First-principles data

Within DFT (r2SCAN), TiZnGa (P-6m2) is found to have a Zn–Ga nearest-neighbor distance of 2.42 Å and a Ti–Zn nearest-neighbor distance of 2.84 Å.

Electrons in SrNb4O11 (P6322) was studied in HSE06+SOC, where its Seebeck coefficient (1e+18 cm⁻³ doping, 300 K) equals -675 μV/K, its Seebeck coefficient (1e+19 cm⁻³ doping, 300 K) equals -478 μV/K, its Seebeck coefficient (1e+20 cm⁻³ doping, 300 K) equals -288 μV/K and its Seebeck coefficient (1e+21 cm⁻³ doping, 300 K) equals -136 μV/K.

A P–P defect pair (P_{Si}–P_{Si}) in hafnon (hafnium(IV) silicate) was studied in hybrid DFT (HSE06) (remark: some electrons of P_Si–P_Si(-4) may be the host's own; P_Si–P_Si(-4) may not be converged), where its metastable charge-state transition level (4−/3−) referenced to the VBM equals 6.19 eV and its metastable charge-state transition level (4−/3−) under the CBM equals 1.05 eV.

Within hybrid DFT (HSE06), O replacing Cl (O_{Cl}) in Na3DyCl6 (P2_1/c) (site 4e at 0.25 0.69 0.42) (remark: 4f levels left out) is found to have a charge-state transition level (+/2+) referenced to the VBM of 0.44 eV, a charge-state transition level (+/2+) under the CBM of 6.32 eV, a charge-state transition level (0/+) referenced to the VBM of 1.78 eV, a charge-state transition level (0/+) under the CBM of 4.98 eV, a charge-state transition level (−/0) referenced to the VBM of 1.97 eV and a charge-state transition level (−/0) under the CBM of 4.80 eV.

Within DFT (r2SCAN), La2Pt3CuSi4 (P-4m2) is found to have an electronic density of states N(EF) with SO coupling of 0.41 per eV per atom and a cohesive energy with SOC of 5.62 eV/atom.

Within r2SCAN with HSE06 band edges, a missing Cd atom (V_{Cd}) in Mg2CdS3 (Fdd2) (remark: further charges may be stable) is found to have a zero-phonon line for electron capture in charge state -1 of 1.47 eV, a lattice reorganization energy λ (e⁻ capture, initial q = -1) of 0.60 eV, a mean phonon energy Eph for capture of an electron by the -1 charge state of 36 meV, a Huang–Rhys factor S (lower bound, electron capture, q = -1) of 16.7, a configuration-coordinate crossing-point barrier for electron capture by the -1 charge state of 0.31 eV and a luminescence band maximum for radiative capture of an electron by the defect with charge -1 of 0.87 eV.

rutile vanadium(IV) oxide (at 2.5 GPa) was studied in PBEsol+DMFT, where its largest long-lived d-shell local moment in the paramagnetic state equals 0.633 μ_B, its largest instantaneous d-shell moment m_inst equals 1.570 μ_B and its quasiparticle mass enhancement equals 1.998.

Ca3Zn2P4 (C2/m) was studied in DFT (r2SCAN), where its nearest-neighbour spacing d(P–P) equals 2.24 Å, its Zn–P nearest-neighbor distance equals 2.44 Å and its Ca–P nearest-neighbor distance equals 2.87 Å.

In experiments on MnSe2 (Pa-3), the ordered moment is 5 μB (pyrite, for Mn). pyrite-type manganese diselenide was studied in BLYP, where its Mn spin moment equals 4.13 μ_B.

Within DFT (LDA), BaFeO2H (P4/mmm) (spins up-up-down) is found to have a magnetization M of 0.19 μB per atom.

CuZn5O6 (P3m1) was studied in DFT (PBEsol) (remark: doubtful: the cell isn't fully relaxed), where its calculated energy gap equals 0.00 eV.

Ca3Si9B36C (R3m) (at 300 K) was studied in DFT (r2SCAN), where its ω at 50% κph accumulation (100 nm grains) equals 144 1/cm and its ω at 90% κph accumulation (100 nm grains) equals 318 1/cm.

Cs2LiFe3F12 (R-3m) was studied in hybrid DFT (HSE06), where its maximum absolute local magnetic moment on Fe (atomic-sphere integration) equals 4.06 μ_B and its maximum absolute local magnetic moment on F (atomic-sphere integration) equals 0.14 μ_B.

Within r2SCAN+U, Cs2WOF5 (I4mm) is found to have a basal-plane hole effective mass of 26 m_0.

Ni5Pt (P4/mmm) was studied in DFT (r2SCAN), where its elastic constant C11 equals 355 GPa, its elastic constant C12 equals 149 GPa, its elastic constant C13 equals 183 GPa, its elastic constant C33 equals 268 GPa, its elastic constant C44 equals 141 GPa and its elastic constant C66 equals 83.5 GPa.

Na4PaNp3N8 (R-3m) was studied in DFT (r2SCAN), where its net magnetization equals 0.29 T and its spin polarization at the Fermi level equals 100 %.

LaMg2Co (Cmcm) was studied in r2SCAN+SOC, where its mL(Co) with spins along the a direction equals 0.071 μ_B.

Sc4CSe2S (I-4m2) was studied in BEEF-vdW (remark: doubtful: the cell and its end members may not have kept one structure), where its formation energy referenced to the I4/mmm phases of Sc4CS3 and Sc4CSe3 equals 9.038 meV atom⁻¹.

Within PBEsol+D3(BJ), CsSr2O6I (R-3) is found to have an electron effective mass m* of 0.57 m_0.

ZnMn2O4 (I41/amd) (at 300 K) was studied in r2SCAN+U, where its median MFP of heat-carrying phonons equals 120 nm, its median group velocity vg of the heat carriers equals 3.4 km s⁻¹ and its median relaxation time τ of the heat carriers equals 28 ps.

Within GAM, Hf2Mn3Fe (R-3m) (remark: doubtful: it includes the strain energy of another functional's geometry) is found to have an enthalpy of formation of 0.04 eV/atom.

Sc5Ru4Ga (P4/mmm) was studied in DFT (r2SCAN), where its elastic constant C11 equals 243 GPa, its elastic constant C12 equals 80.0 GPa, its elastic constant C13 equals 87.7 GPa, its elastic constant C33 equals 198 GPa, its elastic constant C44 equals 49.9 GPa and its elastic constant C66 equals 53.7 GPa.

Ti5MnRu6 (Immm) was studied in DFT (r2SCAN), where its m(Mn) equals 3.73 μ_B.

Y2Pd9Sn (P4/mmm) was studied in DFT (r2SCAN), where its 4d-projected electron count per Y site in the occupied bands equals 2.0, its mean energy of the filled yttrium 4d states measured from the Fermi level equals -2.76 eV, its 4d-projected electron count per Pd site in the occupied bands equals 9.4, its mean energy of the filled palladium 4d states measured from the Fermi level equals -2.64 eV, its 5s-projected electron count per Sn site in the occupied bands equals 1.4 and its mean energy of the filled tin 5s states measured from the Fermi level equals -7.56 eV.

Within r2SCAN with hybrid band edges, the amorphous Nb0.6Dy0.4O2.1/4H-SiC heterojunction (remark: a learned potential made the glass; this method failed a lab check: barrier for electrons; 4f levels left out) is found to have a conduction band discontinuity (insulator minus the semiconductor) of -0.291 eV.

Within DFT (PBEsol), RbBrF2 (R-3m) (-2.25% biaxial strain in the (0001) plane) is found to have a lowest zone-centre optic mode frequency (negative when imaginary) of 71.70 1/cm, a one-third of the trace of the high-frequency dielectric tensor of 2.199, a static refractive index n(0) averaged over directions of 1.483 and a ne − no of 0.203.

Within r2SCAN+rVV10, P-3m1 SnSe2(0001) on P42/mnm SnO2(100) is found to have an ideal work of separation of 0.310 J m-2, a smallest cross-interface atomic separation of 3.05 Å and an interface dipole potential of -0.467 eV.

Mg2Al2S5 (P-3m1) (temperature: 300, grain: 20) was studied in Boltzmann equation in PET-MAD, on a structure that the potential relaxed and DFT didn't, where its average κL at 300 K (MLIP, BTE) equals 10.30 W/(m·K), its phonon thermal conductivity in the direction of highest conductivity at 300 K from Boltzmann transport calculations with an ML potential equals 15.01 W/(m·K), its lattice contribution to the thermal conductivity at 300 K, minimized over direction (Boltzmann equation, ML interatomic potential) equals 0.87 W/(m·K), its max-to-min anisotropy ratio of the phonon thermal conductivity at 300 K from BTE calculations with a machine-learned force field equals 17.16, its directionally averaged lattice thermal conductivity κL of the isotopically pure crystal at 300 K from the phonon BTE with an ML potential equals 10.43 W/(m·K) and its MLIP-predicted mean relative line width of the phonon modes at 300 K from the Peierls-Boltzmann equation equals 1.29 %.

Hf3IrCu2Al3 (P-62m) was studied in DFT (r2SCAN), where its DOS(EF) equals 0.59 per eV per atom.

Within PET-MAD-S 1.6 (machine-learned potential), InNbF5 (Imma) is found to have a mean atomic volume of 18.4 Å³ per atom.

ordered Sc0.5In0.5N (Pna2_1) was studied in a search for surface states (r2SCAN) (remark: may differ on a face or cut of like energy), where its calculated band gap narrowing due to unoccupied surface states equals 0.35 eV, its calculated in-gap extent of occupied surface states above the bulk VBM equals 0.44 eV and its calculated part of the energy gap Eg taken up by surface states equals 0.79 eV.

Within r2SCAN+rVV10, ZrP2Se6 (R3) (at 600 K) is found to have an ω at 50% κph accumulation (100 nm grains) of 35 1/cm and an ω at 90% κph accumulation (100 nm grains) of 105 1/cm.